Simulation summary

Crystal & Theory & Remark & Result \\
\hline
Fm-3m BaF2(110) on P63/m Ba4Ta2O9(0001) & r²SCAN+rVV10 & - & ideal work of separation (W$_{sep}$) 0.780 J/m2; shortest interatomic distance across the interface 2.53 Å; interfacial dipole energy 0.925 eV \\
antifluorite Ir$_2$P (110)/rhombohedral NaInSe$_2$ (10-14) & r²SCAN+rVV10 & this method failed a lab check: work of separation & ideal work of separation (W$_{sep}$) 1.29 J/m2 \\
wurtz-stannite Cu$_2$CdSiSe$_4$ (110)/rhombohedral ScCl$_3$ (0001) & r²SCAN+rVV10 & - & ideal work of separation (W$_{sep}$) 0.17 J/m2; shortest interatomic distance across the interface 3.42 Å; interfacial dipole energy 0.17 eV \\
AlB2-type YSi$_2$ (10-11)/cubic Nb$_3$Ge (100) & r²SCAN+rVV10 & - & ideal work of separation (W$_{sep}$) 2.99 J/m2; shortest interatomic distance across the interface 2.42 Å; work function of YSi$_2$ minus that of Nb$_3$Ge 0.43 eV \\
Rh (111)/rutile-structured SiO$_2$ (100) interface & r²SCAN+rVV10 & this method failed a lab check: a work of adhesion's change between two substrates & separation work 0.45 J/m2; work of adhesion W$_{ad}$ (at most 2γ_metal) 0.45 J/m2; contact angle 146 degrees \\
hexagonal NbN (10-10)/cubic GaSb (110) & r²SCAN+rVV10 & this method failed a lab check: work of separation & ideal work of separation (W$_{sep}$) 0.828 J/m2 \\
Ta (110)/TiN (001) interface & r²SCAN+rVV10 & - & separation work 2.78 J/m2; work of adhesion W$_{ad}$ (at most 2γ_metal) 2.78 J/m2; contact angle 91 degrees; interfacial distance 1.60 Å \\
orthorhombic Nb$_2$B$_3$ (010)/hexagonal Ru (0001) & r²SCAN+rVV10 & - & ideal work of separation (W$_{sep}$) 4.77 J/m2; shortest interatomic distance across the interface 2.46 Å; work function of Nb$_2$B$_3$ minus that of Ru -1.07 eV \\
tetragonal V$_3$B$_2$ (100)/cubic BaSnO$_3$ (100) & r²SCAN+rVV10 & this method failed a lab check: work of separation & ideal work of separation (W$_{sep}$) 3.45 J/m2 \\
P21/m TaSe3(001) on Fm-3m NiSi2(111) & r²SCAN+rVV10 & - & ideal work of separation (W$_{sep}$) 0.728 J/m2; shortest interatomic distance across the interface 2.38 Å; work function of TaSe$_3$ minus that of NiSi$_2$ 0.957 eV \\
hexagonal Hf (0001)/tetragonal Si$_3$Ge (112) [diamond structure (110)] & r²SCAN+rVV10 & this method failed a lab check: work of separation & ideal work of separation (W$_{sep}$) 3.63 J/m2 \\
W (110)/Ta-terminated Ta$_2$AlC (0001) interface & r²SCAN+rVV10 & - & separation work 6.06 J/m2; work of adhesion W$_{ad}$ (at most 2γ_metal) 6.06 J/m2; contact angle 57 degrees; interfacial distance 2.42 Å \\
cubic AuZn (100)/hexagonal CdS (11-20) & r²SCAN+rVV10 & this method failed a lab check: work of separation & ideal work of separation (W$_{sep}$) 1.11 J/m2 \\
cubic Mg$_3$NF$_3$ (100)/zinc-blende ZnTe (110) & r²SCAN+rVV10 & - & ideal work of separation (W$_{sep}$) 0.46 J/m2; shortest interatomic distance across the interface 2.10 Å; interfacial dipole energy -1.56 eV \\
cubic YZn (111)/rhombohedral Sb$_2$Te$_3$ (0001) & r²SCAN+rVV10 & this method failed a lab check: work of separation & ideal work of separation (W$_{sep}$) 2.60 J/m2 \\
P63/mmc La(0001) on C2/m Pt3Si(11-1) & r²SCAN+rVV10 & - & ideal work of separation (W$_{sep}$) 3.70 J/m2; shortest interatomic distance across the interface 2.75 Å; work function of La minus that of Pt$_3$Si -1.99 eV \\
cubic BaTe (100)/cubic ZnS (110) & r²SCAN+rVV10 & - & ideal work of separation (W$_{sep}$) 0.376 J/m2; shortest interatomic distance across the interface 2.74 Å; interfacial dipole energy -1.23 eV \\
P4/mmm NbIr(101) on R3m Sb2TeSe2(0001) & r²SCAN+rVV10 & this method failed a lab check: work of separation & ideal work of separation (W$_{sep}$) 1.50 J/m2 \\
I-42d CuAlSe2(110) on F-43m SiGe(110) & r²SCAN+rVV10 & - & ideal work of adhesion 1.74 J/m2; shortest interatomic distance across the interface 2.31 Å \\
rock-salt KF (100)/rhombohedral AgScO$_2$ (01-12) & r²SCAN+rVV10 & - & ideal work of separation (W$_{sep}$) 0.508 J/m2; shortest interatomic distance across the interface 2.12 Å; interfacial dipole energy -2.05 eV \\
monoclinic La$_2$Si$_2$O$_7$ (011)/cubic GaP (110) & r²SCAN+rVV10 & - & ideal work of separation (W$_{sep}$) 0.829 J/m2; shortest interatomic distance across the interface 1.95 Å; interfacial dipole energy -3.11 eV \\
Aea2 Si2CN4(100) on F-43m InAs(110) & r²SCAN+rVV10 & - & ideal work of separation (W$_{sep}$) 0.78 J/m2; shortest interatomic distance across the interface 1.89 Å; interfacial dipole energy 0.97 eV \\
R-3m NaHF2(11-20) on R-3c InBO3(10-11) & r²SCAN+rVV10 & - & ideal work of separation (W$_{sep}$) 0.77 J/m2; shortest interatomic distance across the interface 2.10 Å; interfacial dipole energy -1.43 eV \\
I4/mmm Ca2ZnN2(001) on P-4m2 AlInAs2(100) [zincblende (110)] & r²SCAN+rVV10 & - & ideal work of separation (W$_{sep}$) 0.767 J/m2; shortest interatomic distance across the interface 1.83 Å; interfacial dipole energy -2.23 eV \\
Pt (001)/Y$_2$SiO$_5$ (−111) interface & r²SCAN+rVV10 & this method failed a lab check: a work of adhesion's change between two substrates & separation work 1.59 J/m2; work of adhesion W$_{ad}$ (at most 2γ_metal) 1.59 J/m2; contact angle 111 degrees \\
P63/mmc La(0001) on Pnma CaH2(011) & r²SCAN+rVV10 & this method failed a lab check: work of separation & ideal work of separation (W$_{sep}$) 1.15 J/m2 \\
P21 Te2O5(001) on P42/m La2Pd2O5(110) & r²SCAN+rVV10 & - & ideal work of separation (W$_{sep}$) 1.36 J/m2; shortest interatomic distance across the interface 2.08 Å \\
trigonal Si$_3$N$_4$ (10-10)/tetragonal CuAlS$_2$ (101) & r²SCAN+rVV10 & - & ideal work of separation (W$_{sep}$) 1.23 J/m2; shortest interatomic distance across the interface 1.83 Å; interfacial dipole energy 0.0511 eV \\
hexagonal InGaO$_3$ (0001)/rhombohedral Th$_3$N$_4$ (0001) & r²SCAN+rVV10 & - & ideal work of separation (W$_{sep}$) 1.46 J/m2; shortest interatomic distance across the interface 1.87 Å; interfacial dipole energy -0.26 eV \\
tetragonal CuAl$_2$ (101)/cubic RbF (100) & r²SCAN+rVV10 & this method failed a lab check: work of separation & ideal work of separation (W$_{sep}$) 0.542 J/m2 \\
cubic Ge (111)/trigonal Li$_2$ZrF$_6$ (10-10) & r²SCAN+rVV10 & - & ideal work of separation (W$_{sep}$) 0.23 J/m2; shortest interatomic distance across the interface 2.85 Å; interfacial dipole energy 0.65 eV \\
cubic BaSnO$_3$ (100)/monoclinic Ga$_2$O$_3$ (100) & r²SCAN+rVV10 & - & ideal work of separation (W$_{sep}$) 2.17 J/m2; shortest interatomic distance across the interface 1.97 Å; interfacial dipole energy -0.692 eV \\